DFT results

## Hg2Cd4Se3Te3 (#156)
RPBE+D4+SOC results
cell volume: 379.3 Å³
number of formula units Z: 1

## La6CdInC2 (P4/mmm)
DFT (PBEsol) results
cell volume: 275.0 Å³
number of atoms in the cell: 10
volume per atom: 27.50 Å³

## Ba3ScInN4 (#52)
r²SCAN+rVV10 results
cell volume (Z = 4): 720.7 Å³

## ordered Ga0.125Al0.875 (#166)
SevenNet-0 (machine-learned potential) results
remark: doubtful: it relaxed to a cell whose proportions differ from the given one's by over 8%
cell volume (hexagonal axes): 400.2 Å³
number of atoms in the cell: 24

## Ca2PbZrO6 (#146)
r2SCAN meta-GGA results
cell volume (hexagonal axes, 30 atoms): 422.4 Å³

## Cs2KInCl4 (#10)
DFT-LDA results
cell volume (Z = 1): 265.5 Å³

## LaZrPb (#129)
HSE06 hybrid DFT results
cell volume: 179.0 Å³
number of atoms in the cell: 6

## NaGaP2Se3S3 (#1)
r²SCAN+D3(BJ) results
cell volume: 226.7 Å³
number of atoms in the cell: 10

## Ba2Cu3S5 (Cmmm)
WC results
cell volume: 469.3 Å³
number of formula units Z: 2

## Sc4Au3Zn (#123)
BEEF-vdW results
cell volume: 158.1 Å³
number of formula units Z: 1
volume per atom: 19.76 Å³

## RhCu2Al4 (Cmmm)
DFT (PBEsol) results
cell volume (Z = 2): 198.4 Å³

## GaSeCl (Pnnm)
HSE06+D3 results
cell volume (12 atoms): 294.4 Å³